AlB2-type TiB2, electrons in the conduction band
functional: r²SCAN + spin-orbit coupling
remark: The undoped crystal's own electrons and holes change the coefficient by 10 μV/K or more up to 10²¹ per cm³ at 300 K, up to 10²¹ at 600 K and up to 10²¹ at 900 K, and the second set's often at heavier doping and lower temperature too. Those values hang on the overlap, and on giving electrons and holes the same relaxation time. r2SCAN can close a real gap
largest ratio of power factor to scattering time at 300 K: 9.0 ×10¹⁰ W/(m K² s)
largest ratio of power factor to scattering time at 600 K: 35 ×10¹⁰ W/(m K² s)
largest ratio of power factor to scattering time at 900 K: 68 ×10¹⁰ W/(m K² s)

Ba3Lu2O5Te in P4/mmm, tetragonal
functional: r2SCAN
E_f: -3.19 eV atom⁻¹